First-principles data

Ge3Sn (space group C2/m)
functional: PBE
volume of the conventional unit cell: 429.6 Å³
number of formula units Z: 4

VPtTe4 (space group P2/m)
functional: PBE+D3(BJ)
volume of the conventional unit cell (Z = 1): 147.3 Å³

cochromite (CoCr2O4)
functional: BEEF-vdW
volume of the conventional unit cell (Z = 8): 596.4 Å³

CaIrRu (space group Imma)
functional: r²SCAN
volume of the conventional unit cell (12 atoms): 212.0 Å³
volume per atom: 17.66 Å³

SrAgO2 (space group C2/m)
functional: HSE06
volume of the conventional unit cell (Z = 4): 248.6 Å³

InLuZn (space group P-62m)
functional: rev-vdW-DF2
volume of the conventional unit cell (9 atoms): 190.4 Å³

CoNiCuIn (space group Pmmm)
functional: HSE06
volume of the conventional unit cell (Z = 1): 55.27 Å³

Ti4CoPd (space group P4/mmm)
functional: PBEsol
volume of the conventional unit cell: 87.98 Å³
number of atoms in the cell: 6
volume per atom: 14.66 Å³

CsCuNpTe3 (space group Cmcm)
functional: r²SCAN+rVV10
volume of the conventional unit cell: 828.5 Å³
number of formula units Z: 4

RbPSe2S (space group Immm)
functional: r²SCAN+rVV10
volume of the conventional unit cell: 581.2 Å³
number of atoms in the cell: 20

NiAs-type ScTe
functional: LDA
volume of the conventional unit cell (Z = 2): 95.94 Å³

MgLaAg2Al (space group I-4m2)
functional: r²SCAN
volume of the conventional unit cell (10 atoms): 226.6 Å³

FeCoNi8 (space group P4/m)
functional: EAM (force field)
volume of the conventional unit cell: 109.9 Å³
number of formula units Z: 1
volume per atom: 10.99 Å³

CdZn5S5Se (space group P3m1)
functional: HSEsol
volume of the conventional unit cell (Z = 1): 247.6 Å³

body-centered cubic Sn
functional: r²SCAN
volume of the conventional unit cell: 53.93 Å³
number of atoms in the cell: 2
volume per atom: 26.97 Å³

Ag4TeSe (space group Amm2)
functional: r²SCAN
volume of the conventional unit cell: 273.2 Å³
number of formula units Z: 2
volume per atom: 22.77 Å³